Compound & Symmetry & System & Method & Cleavage energy [J/m²] \\
\hline
AuBiAsBr & R3m & 2D sheet, 2L & PBE+D3(BJ) & 0.5 \\
TaSn3Se8 & P2/m & sheet, 1 layer & PBE+D3(BJ) & 0.4 \\
InS & P63/mmc & sheet, 3 layers & MACE-MPA-0+D3(BJ) (machine-learned potential) & 0.3 \\
HfSn₂SSe₅ & Cm & 2D sheet, 2L & PBE+D3(BJ) & 0.4 \\